Calculated properties

* In₂AsP (space group P4̄m2): HSE06+SOC intrinsic thermopower at 600 K with a scattering rate proportional to the density of states -662 μV K⁻¹, intrinsic thermopower at 900 K with a scattering rate proportional to the density of states -429 μV K⁻¹
* Tc₂P₃ (space group C2/m): r2SCAN+SOC (remark: The undoped crystal's own electrons and holes change the coefficient by 10 μV/K or more up to 10²¹ per cm³ at 300 K, up to 10²¹ at 600 K and up to 10²¹ at 900 K, and the second set's often at heavier doping and lower temperature too. Those values hang on the overlap, and on giving electrons and holes the same relaxation time. r2SCAN can close a real gap. HSE06 gives these bands no gap) intrinsic thermopower at 300 K with a scattering rate proportional to the density of states 13 μV K⁻¹, intrinsic thermopower at 600 K with a scattering rate proportional to the density of states 18 μV K⁻¹, intrinsic thermopower at 900 K with a scattering rate proportional to the density of states 16 μV K⁻¹
* cubic AgIn₅S₈: r2SCAN+SOC (remark: The undoped crystal's own electrons and holes change the coefficient by 10 μV/K or more up to 10¹⁹ per cm³ at 600 K and up to 10²⁰ at 900 K, and the second set's often at heavier doping and lower temperature too. Those values, of which some even have their sign reversed, hang on the gap, and on giving electrons and holes the same relaxation time. r2SCAN usually makes a gap too narrow. HSE06 gives these bands a gap of 0.95 eV) intrinsic thermopower at 300 K with a scattering rate proportional to the density of states -609 μV K⁻¹, intrinsic thermopower at 600 K with a scattering rate proportional to the density of states -259 μV K⁻¹, intrinsic thermopower at 900 K with a scattering rate proportional to the density of states -161 μV K⁻¹
* AgSnAsTe3 (space group P21/m): HSE06+SOC intrinsic thermopower at 300 K with a scattering rate proportional to the density of states -257 μV K⁻¹, intrinsic thermopower at 600 K with a scattering rate proportional to the density of states -194 μV K⁻¹, intrinsic thermopower at 900 K with a scattering rate proportional to the density of states -162 μV K⁻¹
* KSb2 (space group C2/m): r2SCAN+SOC (remark: The undoped crystal's own electrons and holes change the coefficient by 10 μV/K or more up to 10¹⁹ per cm³ at 600 K and up to 10²⁰ at 900 K, and the second set's often at heavier doping and lower temperature too. Those values, of which some even have their sign reversed, hang on the gap, and on giving electrons and holes the same relaxation time. r2SCAN usually makes a gap too narrow. HSE06 gives these bands a gap of 0.64 eV) intrinsic thermopower at 300 K with a scattering rate proportional to the density of states -748 μV K⁻¹, intrinsic thermopower at 600 K with a scattering rate proportional to the density of states -374 μV K⁻¹, intrinsic thermopower at 900 K with a scattering rate proportional to the density of states -249 μV K⁻¹
* Sb2TeS5 (space group Cmcm): r2SCAN+SOC (remark: The undoped crystal's own electrons and holes change the coefficient by 10 μV/K or more up to 10¹⁹ per cm³ at 600 K and up to 10²⁰ at 900 K, and the second set's often at heavier doping and lower temperature too. Those values, of which some even have their sign reversed, hang on the gap, and on giving electrons and holes the same relaxation time. r2SCAN usually makes a gap too narrow) intrinsic thermopower at 300 K with a scattering rate proportional to the density of states -614 μV K⁻¹, intrinsic thermopower at 600 K with a scattering rate proportional to the density of states -384 μV K⁻¹, intrinsic thermopower at 900 K with a scattering rate proportional to the density of states -293 μV K⁻¹
* RbPt₂Se₃ (space group R3̄m): r2SCAN+SOC (remark: The undoped crystal's own electrons and holes change the coefficient by 10 μV/K or more up to 10¹⁹ per cm³ at 900 K, and the second set's often at heavier doping and lower temperature too. Those values, of which some even have their sign reversed, hang on the gap, and on giving electrons and holes the same relaxation time. r2SCAN usually makes a gap too narrow. HSE06 gives these bands a gap of 1.53 eV) intrinsic thermopower at 600 K with a scattering rate proportional to the density of states -826 μV K⁻¹, intrinsic thermopower at 900 K with a scattering rate proportional to the density of states -569 μV K⁻¹
* InGaTe₃ (space group Cc): r2SCAN+SOC (remark: The undoped crystal's own electrons and holes change the coefficient by 10 μV/K or more up to 10¹⁸ per cm³ at 900 K, and the second set's often at heavier doping and lower temperature too. Those values hang on the gap, and on giving electrons and holes the same relaxation time. r2SCAN usually makes a gap too narrow. HSE06 gives these bands a gap of 1.18 eV) intrinsic thermopower at 600 K with a scattering rate proportional to the density of states 272 μV K⁻¹, intrinsic thermopower at 900 K with a scattering rate proportional to the density of states 121 μV K⁻¹
* SmCuPb (space group P6₃mc): r2SCAN+SOC (remark: The undoped crystal's own electrons and holes change the coefficient by 10 μV/K or more up to 10²⁰ per cm³ at 300 K, up to 10²⁰ at 600 K and up to 10²¹ at 900 K, and the second set's often at heavier doping and lower temperature too. Those values, of which some even have their sign reversed, hang on the overlap, and on giving electrons and holes the same relaxation time. r2SCAN can close a real gap. In the DFT code and without spin-orbit coupling, HSE06 gives these bands no gap) intrinsic thermopower at 300 K with a scattering rate proportional to the density of states 23 μV K⁻¹, intrinsic thermopower at 600 K with a scattering rate proportional to the density of states 49 μV K⁻¹, intrinsic thermopower at 900 K with a scattering rate proportional to the density of states 44 μV K⁻¹
* Ba₃Si₄P₆ (space group P2₁/m): HSE06+SOC intrinsic thermopower at 600 K with a scattering rate proportional to the density of states -128 μV K⁻¹, intrinsic thermopower at 900 K with a scattering rate proportional to the density of states -238 μV K⁻¹
* SnGe₃S₄ (space group Pm): r2SCAN+SOC (remark: The undoped crystal's own electrons and holes change the coefficient by 10 μV/K or more up to 10¹⁸ per cm³ at 900 K, and the second set's often at heavier doping and lower temperature too. Those values hang on the gap, and on giving electrons and holes the same relaxation time. r2SCAN usually makes a gap too narrow. HSE06 gives these bands a gap of 1.45 eV) intrinsic thermopower at 600 K with a scattering rate proportional to the density of states -618 μV K⁻¹, intrinsic thermopower at 900 K with a scattering rate proportional to the density of states -473 μV K⁻¹
* Sr4SbAsO (space group I4mm): HSE06+SOC intrinsic thermopower at 900 K with a scattering rate proportional to the density of states -740 μV K⁻¹
* BiSbTe (space group Pnma): r2SCAN+SOC (remark: The undoped crystal's own electrons and holes change the coefficient by 10 μV/K or more up to 10²⁰ per cm³ at 300 K, up to 10²⁰ at 600 K and up to 10²¹ at 900 K, and the second set's often at heavier doping and lower temperature too. Those values, of which some even have their sign reversed, hang on the overlap, and on giving electrons and holes the same relaxation time. r2SCAN can close a real gap. HSE06 gives these bands no gap) intrinsic thermopower at 300 K with a scattering rate proportional to the density of states -5 μV K⁻¹, intrinsic thermopower at 600 K with a scattering rate proportional to the density of states -17 μV K⁻¹, intrinsic thermopower at 900 K with a scattering rate proportional to the density of states -24 μV K⁻¹
* AgInGa₄Te₈ (space group C2): HSE06+SOC intrinsic thermopower at 600 K with a scattering rate proportional to the density of states -571 μV K⁻¹, intrinsic thermopower at 900 K with a scattering rate proportional to the density of states -416 μV K⁻¹
* CaGaN (space group P4/nmm): HSE06+SOC intrinsic thermopower at 300 K with a scattering rate proportional to the density of states -4 μV K⁻¹, intrinsic thermopower at 600 K with a scattering rate proportional to the density of states -9 μV K⁻¹, intrinsic thermopower at 900 K with a scattering rate proportional to the density of states -12 μV K⁻¹
* SrCuScSe3 (space group P21/m): HSE06+SOC intrinsic thermopower at 600 K with a scattering rate proportional to the density of states -604 μV K⁻¹, intrinsic thermopower at 900 K with a scattering rate proportional to the density of states -492 μV K⁻¹
* CdInPSe (space group R3m): r2SCAN+SOC (remark: The undoped crystal's own electrons and holes change the coefficient by 10 μV/K or more up to 10¹⁸ per cm³ at 900 K, and the second set's often at heavier doping and lower temperature too. Those values hang on the gap, and on giving electrons and holes the same relaxation time. r2SCAN usually makes a gap too narrow. HSE06 gives these bands a gap of 1.29 eV) intrinsic thermopower at 600 K with a scattering rate proportional to the density of states -772 μV K⁻¹, intrinsic thermopower at 900 K with a scattering rate proportional to the density of states -504 μV K⁻¹
* Ba₂BiInSe₅ (space group Cmc2₁): r2SCAN+SOC intrinsic thermopower at 900 K with a scattering rate proportional to the density of states -554 μV K⁻¹
* BaLaCuTeS₂ (space group Cmcm): HSE06+SOC intrinsic thermopower at 900 K with a scattering rate proportional to the density of states -412 μV K⁻¹
* YBiO4 (space group C2/c): r2SCAN+SOC (remark: The undoped crystal's own electrons and holes change the coefficient by 10 μV/K or more up to 10¹⁸ per cm³ at 900 K, and the second set's often at heavier doping and lower temperature too. Those values hang on the gap, and on giving electrons and holes the same relaxation time. r2SCAN usually makes a gap too narrow. HSE06 gives these bands a gap of 2.27 eV) intrinsic thermopower at 900 K with a scattering rate proportional to the density of states -686 μV K⁻¹
* HfZr2Se6 (space group P-3m1): r2SCAN+SOC (remark: The undoped crystal's own electrons and holes change the coefficient by 10 μV/K or more up to 10¹⁸ per cm³ at 600 K and up to 10¹⁹ at 900 K, and the second set's often at heavier doping and lower temperature too. Those values hang on the gap, and on giving electrons and holes the same relaxation time. r2SCAN usually makes a gap too narrow. HSE06 gives these bands a gap of 0.82 eV) intrinsic thermopower at 300 K with a scattering rate proportional to the density of states 521 μV K⁻¹, intrinsic thermopower at 600 K with a scattering rate proportional to the density of states 256 μV K⁻¹, intrinsic thermopower at 900 K with a scattering rate proportional to the density of states 173 μV K⁻¹
* Sc4OsCl4 (space group C2/c): HSE06+SOC intrinsic thermopower at 600 K with a scattering rate proportional to the density of states 850 μV K⁻¹, intrinsic thermopower at 900 K with a scattering rate proportional to the density of states 651 μV K⁻¹
* K₅AuP₂ (space group P6₃/mmc): r2SCAN+SOC (remark: The undoped crystal's own electrons and holes change the coefficient by 10 μV/K or more up to 10¹⁸ per cm³ at 600 K and up to 10¹⁹ at 900 K, and the second set's often at heavier doping and lower temperature too. Those values, of which some even have their sign reversed, hang on the gap, and on giving electrons and holes the same relaxation time. r2SCAN usually makes a gap too narrow. HSE06 gives these bands a gap of 1.23 eV) intrinsic thermopower at 600 K with a scattering rate proportional to the density of states -696 μV K⁻¹, intrinsic thermopower at 900 K with a scattering rate proportional to the density of states -456 μV K⁻¹
* BaLaCuS3 (space group Pnma): r2SCAN+SOC (remark: The undoped crystal's own electrons and holes change the coefficient by 10 μV/K or more up to 10¹⁸ per cm³ at 900 K, and the second set's often at heavier doping and lower temperature too. Those values hang on the gap, and on giving electrons and holes the same relaxation time. r2SCAN usually makes a gap too narrow) intrinsic thermopower at 900 K with a scattering rate proportional to the density of states -725 μV K⁻¹